Simulation summary

| crystal | space group | theory | remark | result |
|---|---|---|---|---|
| amorphous Ti-Nb-Ta-O (cation ratio Ti:Nb:Ta = 54:28:18) | - | r²SCAN+rVV10 | a learned potential made the glass | gravimetric density 4.947 g/cm^3; modulus of elasticity in tension 105.242 GPa; cation coordination number (mean) 5.667; average distance between bonded atoms 1.943 angstrom; formation energy E<sub>f</sub> -3.108 eV atom⁻¹ |
| Mg<sub>2</sub>CuZn | P4/mmm | r²SCAN | - | optical absorption per unit volume of a small spherical particle in water between 400 and 700 nm 7.0 μm²/μm³; optical absorption per unit volume of a small spherical particle in water between 700 and 1350 nm 1.9 μm²/μm³ |
| Sb4MnSe8 | R-3m | MS0 | - | D(E) averaged from about 0.4 eV below to about 0.4 eV above E<sub>F</sub> 0.371 states/eV per atom; electron spin polarization in an energy window around E<sub>F</sub> 9.09 %; maximum local spin moment 4.099 μ_B |
| Pb<sub>3</sub>Ti<sub>2</sub>SnO<sub>9</sub> | Cm | revTPSS | - | computed E<sub>gap</sub> 2.39 eV |